Computed values

Formula; Symmetry; Functional; Result
intermetallic HfTiMnFe; #216; r2SCAN; "ħω_p (intraband, unscreened) 5.72 eV; first (lowest) plasmon energy 15.38 eV; solar absorptance of an opaque sample 43 %; visible transmittance T_vis at a film thickness of 10 nm 30 %; interband ε2 averaged over 800–2500 nm 19"
BiIrO4; C2/c; r2SCAN; "2p orbital population per O atom (occupied states) 4.9; mean energy of the filled oxygen 2p states measured from the Fermi level -4.19 eV"
S3SeSnSr2; #40; r²SCAN and r²SCAN+rVV10; "clamped-ion dielectric permittivity ε(∞) 5.00; ionic dielectric constant 5.66; index of refraction (n) 2.24; optical anisotropy Δn 0.051; optical reflectivity at photon energies below Eg 0.146; electronic polarizability αe 26.4 Å³ per formula unit"
tantalum cobalt silicide (Ta4CoSi); #97; r2SCAN; "Ta-site Vzz -11.2 ×10²¹ V/m²; asymmetry parameter of the electric field gradient at Ta 0.14; magnitude of e²qQ/h at the Ta site 859 MHz; highest NQR transition frequency for Ta 184 MHz; Co-site Vzz 1.75 ×10²¹ V/m²; asymmetry parameter of the electric field gradient at Co 0.00"